DFT results

PET-OMat-S (machine-learned potential) predicts that AgZnIn₂ (Amm2) has a volume of the unit cell (Z = 2) of 175.1 Å³.

PET-MAD-S 1.6 (machine-learned potential) gives BAl3N4 (P3m1) a unit-cell volume (8 atoms) of 74.66 Å³ and a volume per atom of 9.332 Å³.

SCAN predicts that NaGeSb (P3m1) has a cell volume of 82.54 Å³ and a number of formula units Z of 1.

PBEsol predicts that WV₂ (I4₁/amd) has a conventional cell volume (Z = 4) of 165.8 Å³.

PBEsol gives CrWMo₂O₁₂ (P1) a cell volume (Z = 1) of 212.6 Å³.

PBEsol gives SnSiN₂ (Ima2) a cell volume V of 200.7 Å³ and a number of formula units Z of 4.

r2SCAN gives Ag₂SiSeTe₂ (Cmc2₁) a volume of the unit cell (Z = 4) of 680.9 Å³ and a volume per atom of 28.37 Å³.

rev-vdW-DF2 predicts that super-tetragonal BiFeO₃ has a unit-cell volume of 65.53 Å³ and a number of formula units Z of 1.

LDA predicts that CdZnSe2 (P4/mmm) has a cell volume V of 78.94 Å³ and a number of formula units Z of 1.

PBEsol gives Mg4Zn4Se7Te (P3m1) a unit cell volume of 399.4 Å³, a number of formula units Z of 1 and a volume per atom of 24.96 Å³.

r²SCAN+rVV10 gives CeAgBr₄ (P2/m) a conventional cell volume of 188.7 Å³ and a number of atoms in the cell of 6.

LDA gives CrSb2 (Pnnm) a volume of the unit cell of 127.0 Å³, a number of formula units Z of 2 and a volume per atom of 21.17 Å³.

r2SCAN predicts that Cs₂Nb₂O₃N₂ (C2/m) has a cell volume (Z = 2) of 347.0 Å³.

r²SCAN+D4 predicts that tellurantimony (Sb₂Te₃) has a cell volume (hexagonal axes, Z = 3) of 496.6 Å³.

r²SCAN+rVV10 predicts that ordered CaTe₀.₅S₀.₅ (R3m) has a unit cell volume (hexagonal axes) of 438.4 Å³ and a number of atoms in the cell of 12.

SevenNet-0+D3(BJ) (machine-learned potential) predicts that ilmenite-type LiNbO3 (R-3) has a conventional cell volume (hexagonal axes) of 336.7 Å³ and a number of atoms in the cell of 30.

PET-OMat-S (machine-learned potential) predicts that WCo5Al4 (P4/mmm) has a cell volume V of 118.8 Å³ and a number of formula units Z of 1.

r2SCAN gives rhombohedral BaTiO₃ a unit-cell volume (hexagonal axes, Z = 3) of 194.9 Å³.

PBEsol+D3(BJ) gives Ag₂ZnSiS₄ (Pc) a unit-cell volume of 314.2 Å³ and a number of formula units Z of 2.

RPBE predicts that β-GaS (P63/mmc) (remark: it relaxed far from the starting structure) has a unit cell volume of 225.2 Å³ and a number of formula units Z of 4.

LDA predicts that Ba2AuP (Fm-3m) has a unit cell volume of 454.1 Å³ and a number of formula units Z of 4.

HSE06 gives Sc3N2S (Immm) a volume of the conventional unit cell of 159.8 Å³ and a number of atoms in the cell of 12.

r2SCAN gives KLaTe₂ (R3̄m) a cell volume (hexagonal axes, Z = 3) of 471.2 Å³.

MACE-MPA-0 (machine-learned potential) predicts that inverse perovskite Ba₃PbO has a unit cell volume (Z = 1) of 169.4 Å³.

r²SCAN+rVV10 gives MnH₃C₇O₃ (P1̄) a unit-cell volume (28 atoms) of 319.5 Å³ and a volume per atom of 11.41 Å³.